| Compound | Symmetry | Method | Result |
|---|---|---|---|
| monoclinic Cd2Rb2Te2Se | No. 12 | r2SCAN+rVV10 | 4p orbital population per Rb atom (occupied states) 6.0; occupied Rb 4p band center relative to the valence band maximum -10.75 eV; 4d orbital population per Cd atom (occupied states) 10; occupied Cd 4d band center relative to the valence band maximum -8.22 eV; 5s orbital population per Te atom (occupied states) 1.9; occupied Te 5s band center relative to the valence band maximum -10.36 eV |
| rhombohedral Pb2AgTeO6 | No. 146 | r²SCAN | 5s orbital population per Te atom (occupied states) 0.8; normalized first moment of the occupied Te 5s projected density of states about E_F -10.11 eV; 5p orbital population per Te atom (occupied states) 1.3; normalized first moment of the occupied Te 5p projected density of states about E_F -5.89 eV; 2p orbital population per O atom (occupied states) 5.0; normalized first moment of the occupied O 2p projected density of states about E_F -3.11 eV |
| tetragonal AcLa2O4Br | No. 123 | r²SCAN | 5f orbital population per Ac atom (occupied states) 0.4; occupied Ac 5f band center relative to the valence band maximum -1.01 eV; 2p orbital population per O atom (occupied states) 4.7; occupied O 2p band center relative to the valence band maximum -1.23 eV; 4p orbital population per Br atom (occupied states) 5.5; occupied Br 4p band center relative to the valence band maximum -2.56 eV |
| tetragonal Ag3RuY4 | No. 123 | r²SCAN | 4d orbital population per Y atom (occupied states) 2.1; normalized first moment of the occupied Y 4d projected density of states about E_F -1.92 eV; 4d orbital population per Ru atom (occupied states) 7.5; normalized first moment of the occupied Ru 4d projected density of states about E_F -1.78 eV; 4d orbital population per Ag atom (occupied states) 9.7; normalized first moment of the occupied Ag 4d projected density of states about E_F -5.28 eV |
| YGaSi | Imma | r²SCAN | 4d orbital population per Y atom (occupied states) 2.2; normalized first moment of the occupied Y 4d projected density of states about E_F -2.60 eV; 4s orbital population per Ga atom (occupied states) 0.9; normalized first moment of the occupied Ga 4s projected density of states about E_F -8.09 eV; 4p orbital population per Ga atom (occupied states) 2.4; normalized first moment of the occupied Ga 4p projected density of states about E_F -3.64 eV |
| triclinic Tl2Cu3Se6O18 | No. 2 | r2SCAN+U | 6s orbital population per Tl atom (occupied states) 0.8; occupied Tl 6s band center relative to the valence band maximum -5.32 eV; 6p orbital population per Tl atom (occupied states) 0.8; occupied Tl 6p band center relative to the valence band maximum -3.58 eV; 3d orbital population per Cu atom (occupied states) 9.2; occupied Cu 3d band center relative to the valence band maximum -3.22 eV |
| double perovskite NbAlCa2O6 | - | r²SCAN | 3p orbital population per Al atom (occupied states) 0.7; occupied Al 3p band center relative to the valence band maximum -3.69 eV; 4d orbital population per Nb atom (occupied states) 2.6; occupied Nb 4d band center relative to the valence band maximum -3.51 eV; 2p orbital population per O atom (occupied states) 5.1; occupied O 2p band center relative to the valence band maximum -1.96 eV |
| tetragonal AgLaCa2F8 | No. 139 | r²SCAN | 4d orbital population per Ag atom (occupied states) 10; occupied Ag 4d band center relative to the valence band maximum -0.40 eV; 5d orbital population per La atom (occupied states) 0.9; occupied La 5d band center relative to the valence band maximum -4.49 eV; 4f orbital population per La atom (occupied states) 0.2; occupied La 4f band center relative to the valence band maximum -3.58 eV |
| cubic RhRuMgSb | No. 216 | r²SCAN | 4d orbital population per Ru atom (occupied states) 7.9; normalized first moment of the occupied Ru 4d projected density of states about E_F -2.68 eV; 4d orbital population per Rh atom (occupied states) 8.7; normalized first moment of the occupied Rh 4d projected density of states about E_F -3.32 eV; 5s orbital population per Sb atom (occupied states) 1.5; normalized first moment of the occupied Sb 5s projected density of states about E_F -11.54 eV |
| tetragonal MnWNbTa | No. 99 | r²SCAN | 5d orbital population per Ta atom (occupied states) 4.0; normalized first moment of the occupied Ta 5d projected density of states about E_F -2.50 eV; 4d orbital population per Nb atom (occupied states) 4.3; normalized first moment of the occupied Nb 4d projected density of states about E_F -2.43 eV; 5d orbital population per W atom (occupied states) 5.0; normalized first moment of the occupied W 5d projected density of states about E_F -2.30 eV |
| orthorhombic TaC2H6SeCl5 | No. 36 | r2SCAN+rVV10 | 5d orbital population per Ta atom (occupied states) 3.3; 2p orbital population per C atom (occupied states) 3.4; occupied C 2p band center relative to the valence band maximum -4.18 eV; 1s orbital population per H atom (occupied states) 0.7; occupied H 1s band center relative to the valence band maximum -5.66 eV; 4p orbital population per Se atom (occupied states) 3.9 |
| monoclinic InCu2Rb3F9 | No. 12 | r2SCAN+U | 4p orbital population per Rb atom (occupied states) 6.0; normalized first moment of the occupied Rb 4p projected density of states about E_F -10.55 eV; 3d orbital population per Cu atom (occupied states) 9.5; normalized first moment of the occupied Cu 3d projected density of states about E_F -2.67 eV; 5s orbital population per In atom (occupied states) 0.4; normalized first moment of the occupied In 5s projected density of states about E_F -8.30 eV |
| monoclinic lead(II) titanate | No. 12 | r2SCAN+rVV10 | 6s orbital population per Pb atom (occupied states) 1.8; occupied Pb 6s band center relative to the valence band maximum -5.60 eV; 6p orbital population per Pb atom (occupied states) 0.9; occupied Pb 6p band center relative to the valence band maximum -3.10 eV; 3d orbital population per Ti atom (occupied states) 2.0; occupied Ti 3d band center relative to the valence band maximum -3.23 eV |
| BaCu2InSe4 | I-42m | r2SCAN+rVV10 | 5p orbital population per Ba atom (occupied states) 6.0; normalized first moment of the occupied Ba 5p projected density of states about E_F -12.53 eV; 3d orbital population per Cu atom (occupied states) 9.7; normalized first moment of the occupied Cu 3d projected density of states about E_F -2.23 eV; 5s orbital population per In atom (occupied states) 1.0; normalized first moment of the occupied In 5s projected density of states about E_F -6.45 eV |
| tetragonal BiZnPd2 | No. 123 | r²SCAN | 6p orbital population per Bi atom (occupied states) 3.2; normalized first moment of the occupied Bi 6p projected density of states about E_F -3.79 eV |
| orthorhombic UGd2Se5 | No. 62 | r²SCAN | 4p orbital population per Se atom (occupied states) 4.5; occupied Se 4p band center relative to the valence band maximum -2.95 eV |
| orthorhombic V4C3 | No. 65 | r²SCAN | 3d orbital population per V atom (occupied states) 3.8; normalized first moment of the occupied V 3d projected density of states about E_F -3.10 eV; 2p orbital population per C atom (occupied states) 3.3; normalized first moment of the occupied C 2p projected density of states about E_F -4.67 eV |
| triclinic Ga4La3Ba5O16 | No. 1 | r²SCAN | 4s orbital population per Ga atom (occupied states) 0.5; normalized first moment of the occupied Ga 4s projected density of states about E_F -4.58 eV; 4p orbital population per Ga atom (occupied states) 0.8; normalized first moment of the occupied Ga 4p projected density of states about E_F -2.49 eV; 2p orbital population per O atom (occupied states) 5.0; normalized first moment of the occupied O 2p projected density of states about E_F -1.29 eV |
| monoclinic Sc6Ge2PS3 | No. 12 | r²SCAN | 3p orbital population per P atom (occupied states) 4.1; normalized first moment of the occupied P 3p projected density of states about E_F -3.31 eV; 3p orbital population per S atom (occupied states) 4.8; normalized first moment of the occupied S 3p projected density of states about E_F -4.96 eV |
| SrLaAgTeS2 | Cmcm | r2SCAN+rVV10 | 4d orbital population per Ag atom (occupied states) 9.8; occupied Ag 4d band center relative to the valence band maximum -4.31 eV; 5d orbital population per La atom (occupied states) 1.9; 4f orbital population per La atom (occupied states) 0.2; occupied La 4f band center relative to the valence band maximum -1.62 eV; 5s orbital population per Te atom (occupied states) 1.8 |
| Sc2TaRu3 | Cmmm | r²SCAN | 3d orbital population per Sc atom (occupied states) 1.8; normalized first moment of the occupied Sc 3d projected density of states about E_F -2.04 eV; 5d orbital population per Ta atom (occupied states) 3.7; normalized first moment of the occupied Ta 5d projected density of states about E_F -2.95 eV; 4d orbital population per Ru atom (occupied states) 7.4; normalized first moment of the occupied Ru 4d projected density of states about E_F -2.25 eV |
| tetragonal BiBa2RbO | No. 123 | r2SCAN+rVV10 | 6p orbital population per Bi atom (occupied states) 4.8; occupied Bi 6p band center relative to the valence band maximum -1.04 eV; 2p orbital population per O atom (occupied states) 5.4; occupied O 2p band center relative to the valence band maximum -2.47 eV |
| hexagonal Al3RuHf3Ge2 | No. 189 | r²SCAN | 5d orbital population per Hf atom (occupied states) 3.1; normalized first moment of the occupied Hf 5d projected density of states about E_F -2.94 eV; 4d orbital population per Ru atom (occupied states) 7.6; normalized first moment of the occupied Ru 4d projected density of states about E_F -2.99 eV; 3p orbital population per Al atom (occupied states) 2.2; normalized first moment of the occupied Al 3p projected density of states about E_F -4.37 eV |
| orthorhombic Co2Re5P12 | No. 58 | r²SCAN | 5d orbital population per Re atom (occupied states) 6.1; normalized first moment of the occupied Re 5d projected density of states about E_F -3.33 eV; 3d orbital population per Co atom (occupied states) 8.0; normalized first moment of the occupied Co 3d projected density of states about E_F -2.34 eV; 3p orbital population per P atom (occupied states) 3.4; normalized first moment of the occupied P 3p projected density of states about E_F -4.49 eV |
| tetragonal AlZnAuPd | No. 99 | r²SCAN | 4d orbital population per Pd atom (occupied states) 9.5; normalized first moment of the occupied Pd 4d projected density of states about E_F -3.81 eV; 5d orbital population per Au atom (occupied states) 9.7; normalized first moment of the occupied Au 5d projected density of states about E_F -5.55 eV; 3d orbital population per Zn atom (occupied states) 10; normalized first moment of the occupied Zn 3d projected density of states about E_F -7.79 eV |
| tetragonal Ga4Co5Fe | No. 123 | r²SCAN | 3d orbital population per Fe atom (occupied states) 6.6; normalized first moment of the occupied Fe 3d projected density of states about E_F -3.47 eV; 3d orbital population per Co atom (occupied states) 8.0; normalized first moment of the occupied Co 3d projected density of states about E_F -2.04 eV; 4s orbital population per Ga atom (occupied states) 1.1; normalized first moment of the occupied Ga 4s projected density of states about E_F -7.80 eV |
| ScTaCo2Sb2 | Pmn21 | r²SCAN | 5s orbital population per Sb atom (occupied states) 1.5; occupied Sb 5s band center relative to the valence band maximum -10.20 eV; 5p orbital population per Sb atom (occupied states) 3.7; occupied Sb 5p band center relative to the valence band maximum -3.66 eV |
| monoclinic PbTl2GeBr6 | No. 14 | r2SCAN+rVV10 | 6s orbital population per Tl atom (occupied states) 2.0; occupied Tl 6s band center relative to the valence band maximum -4.24 eV; 6p orbital population per Tl atom (occupied states) 0.8; 6s orbital population per Pb atom (occupied states) 2.0; occupied Pb 6s band center relative to the valence band maximum -7.37 eV; 6p orbital population per Pb atom (occupied states) 1.4 |
| hexagonal molybdenum(IV) selenide | No. 187 | r2SCAN+rVV10 | 4d orbital population per Mo atom (occupied states) 5.2; occupied Mo 4d band center relative to the valence band maximum -2.95 eV; 4p orbital population per Se atom (occupied states) 4.2; occupied Se 4p band center relative to the valence band maximum -3.46 eV |
| cubic EuNaFr2Br6 | No. 225 | r2SCAN+rVV10 | 5d orbital population per Eu atom (occupied states) 1.8; 4f orbital population per Eu atom (occupied states) 6.3; occupied Eu 4f band center relative to the valence band maximum -1.02 eV; 4p orbital population per Br atom (occupied states) 5.5; occupied Br 4p band center relative to the valence band maximum -1.02 eV |
| rhombohedral CuFe8Zr3 | No. 160 | r²SCAN | 4d orbital population per Zr atom (occupied states) 3.2; normalized first moment of the occupied Zr 4d projected density of states about E_F -2.37 eV; 3d orbital population per Fe atom (occupied states) 6.8; normalized first moment of the occupied Fe 3d projected density of states about E_F -2.43 eV; 3d orbital population per Cu atom (occupied states) 9.7; normalized first moment of the occupied Cu 3d projected density of states about E_F -2.90 eV |
| orthorhombic La4CBiSb | No. 63 | r2SCAN+rVV10 | 5d orbital population per La atom (occupied states) 2.0; 4f orbital population per La atom (occupied states) 0.2; normalized first moment of the occupied La 4f projected density of states about E_F -1.74 eV; 2p orbital population per C atom (occupied states) 3.0; normalized first moment of the occupied C 2p projected density of states about E_F -2.12 eV; 6s orbital population per Bi atom (occupied states) 1.6 |